First-principles data

formula  space group  functional  result
MnFe2Co2  R-3m  r2SCAN  unit cell volume (hexagonal axes) 176.7 Å³; number of formula units Z 3; volume per atom 11.78 Å³
TeSeO4  Ima2  r2SCAN  unit cell volume 377.8 Å³; number of atoms in the cell 24
BaCaPd2O5  R3  r2SCAN  unit cell volume (hexagonal axes) 1233 Å³; number of atoms in the cell 81
orthorhombic GaCo3Zr3  Cmcm  r2SCAN  unit cell volume (28 atoms) 443.8 Å³
CsTa14W20Sb4  P4/mmm  r2SCAN  unit cell volume (39 atoms) 744.5 Å³; volume per atom 19.09 Å³
monoclinic SnZn2Mg2SiO8  C2/m  HSE06  unit cell volume 294.7 Å³; number of formula units Z 2
FeSi  P6/mmm  LDA  unit cell volume 74.12 Å³; number of atoms in the cell 6; volume per atom 12.35 Å³
Sr2TiSnO6  I4/m  PBEsol  unit cell volume 250.4 Å³; number of formula units Z 2